DFT results

r2SCAN+rVV10 run on diphosphorus triselenide [C2/m, No. 12] finished: formation enthalpy = 0.01 eV per atom
PBEsol+DMFT run on PdScGe [P31m, No. 157] finished: max. long-lived d moment (PM state) = 0.019 μB, maximum short-time (τ = 0) d-shell moment = 0.766 μB
r2SCAN+rVV10 run on tantalum diselenide [R-3m, No. 166] finished: vib. free energy (50 K) = 28 meV per atom, vib. free energy (100 K) = 24 meV per atom, vib. free energy (200 K) = 3 meV per atom, vib. free energy (298 K) = -28 meV per atom, vib. free energy (600 K) = -168 meV per atom, vib. free energy (1000 K) = -413 meV per atom
r²SCAN run on Fe2VY [P4/mmm, No. 123] finished: CIELAB lightness = 80, CIELAB a* = 2, color parameter b* = 2, chroma in the CIE L*a*b* colour space = 3
MACE-MPA-0 (machine-learned potential) run on TiHfSi [P4/nmm, No. 129], +0.8% uniaxial strain parallel to [110] finished: min. optical phonon freq. at Γ (imag. as negative) = 94.98 cm-1
r²SCAN run on Au2Pt7Y3 [R-3m, No. 166] finished: mean ε2 over 800–2500 nm (interband only, no Drude term) = 50
r²SCAN run on GaCu4Pd5 [P4/mmm, No. 123] finished: interband contribution to ε_2 at 0.5 eV = 61, interband contribution to ε_2 at 0.75 eV = 40, interband contribution to ε_2 at 1 eV = 32, interband contribution to ε_2 at 1.25 eV = 33, interband contribution to ε_2 at 1.5 eV = 32, interband contribution to ε_2 at 2 eV = 16
evGW0@PBEsol run on CdMgBeSSe2 [Pmm2, No. 25], (1,1) superlattice finished: computed energy gap = 2.90 eV
r2SCAN+U run on Ca2MnO4 [Pbam] finished: T_ord (mean field) = 76 K, Curie–Weiss temperature = 71 K, total magnon bandwidth W_mag = 26 meV, velocity of the slowest spin waves = 0.31 km/s
full matrix elements in PBEsol, on HSE06's bands run on HgLi2SiTe4 [I-42m, No. 121] finished: full-matrix-element electron mobility = 460 cm2/V·s
r2SCAN with HSE06 band edges run on CuPt-ordered InGaP2 [R3m], Mg on In's site, in the growth that favours it most finished: energy of formation for net charge 0 with the electron chemical potential at the VBM = 1.15 eV, energy of formation for net charge -1 with the electron chemical potential at the VBM = 1.19 eV
HSE06+SOC run on RhSeF [P3m1], holes finished: (S²σ/τ)_max at T = 300 K = 4.3 ×10¹⁰ W/(m K² s), (S²σ/τ)_max at T = 600 K = 11 ×10¹⁰ W/(m K² s), (S²σ/τ)_max at T = 900 K = 20 ×10¹⁰ W/(m K² s)